Formula  Space group  Case  Functional  Remark  Result
GePSe  P-1  -  vdW-DF3-opt1  -  volume 22.9 Å³ per atom
Sc8C3As2  C2/m  -  r2SCAN meta-GGA  -  plasma frequency 1.67 eV; rms Fermi velocity 1.88 ×10⁵ m/s; resistivity times mean free path 36.0 ×10⁻¹⁶ Ω m²; lowest plasma frequency 1.24 eV; highest plasma frequency 1.89 eV; resistivity times mean free path along best axis 28.2 ×10⁻¹⁶ Ω m²
LaN(100)/CaO(100) junction  -  -  r2SCAN+rVV10  -  work of separation 0.58 J/m²; shortest distance across 2.78 Å; interface dipole 0.62 eV
SbNbO4  Cmc21  +1.6% biaxial strain in the (001) plane, other dimensions held  r2SCAN meta-GGA  -  energy relative to the unstrained cell 5.907 meV/atom; mean in-plane stress, positive in tension 4.102 GPa
ScHf2Zr4Ti  P4/mmm  -  r2SCAN meta-GGA  -  elastic constant (C11) 119 GPa; elastic constant (C12) 74.9 GPa; elastic constant (C13) 76.4 GPa; elastic constant (C33) 115 GPa; elastic constant (C44) 52.9 GPa; elastic constant (C66) 49.9 GPa
Hf2TiGeO8  Cmmm  -  SG4  -  electron effective mass 0.97 electron masses
Ag3HgBr3  C2/m  -  r2SCAN+rVV10  -  magnetic moment 0.00 μB per atom
olivine-type Mg2SnS4  -  magnesium-on-tin antisite  r2SCAN with HSE06 band edges  further charges may be stable  zero phonon line (electron capture at charge +2) 1.85 eV; classical barrier to nonradiative capture (electron capture at charge +2) 0.03 eV
thallium(I) carbonate (Tl2CO3)  C2/m  (100) face, Tl-terminated, with Tl and CO3 beneath  r2SCAN+rVV10  -  surface energy 0.20 J/m²
Y2VIr4Ge3  P-4m2  -  r2SCAN meta-GGA  -  mean Bader charge (Y) 1.81 e; mean Bader charge (V) 1.13 e; mean Bader charge (Ir) -1.34 e; mean Bader charge (Ge) 0.20 e
C7H10O5  P1  -  HSE06+D3(BJ)  -  theoretical band gap 6.65 eV
Sc2ZnAl9  P4/mmm  -  r2SCAN meta-GGA  -  states at the Fermi level 0.42 per eV per atom
GdOs2Si2  I4/mmm  -  r2SCAN meta-GGA  -  site moments (Gd) 7.09 μB
HfTa2Co9(0001) surface  P-3m1  -  r2SCAN meta-GGA  -  surface energy 2.40 J/m²
baghdadite (Ca3ZrSi2O9)  -  fluorine substituting for oxygen, site 4e at 0.34 0.61 0.02  r2SCAN with HSE06 band edges  -  unpaired electrons (charge +1) 0.00; unpaired electrons (charge 0) 1; unpaired electrons (charge -1) 0.00
Pn-3m Cu2O(110) on Fd-3m La2Hf2O7(110)  -  -  r2SCAN+rVV10  -  work of separation 1.33 J/m²; shortest distance across 1.80 Å; interface dipole 1.45 eV